Computed values

We ran r²SCAN on β-Yb2Si2O7 (300 K) and found that its phonon frequency below which 50% of the heat is carried is 58 1/cm and its phonon frequency below which 90% of the heat is carried is 173 1/cm.

When niobium vanadium boride (Nb2VB2) in P4/mbm is calculated with r²SCAN, the Re(ε) at 633 nm is 3.8 and the ε″(633 nm) is 26.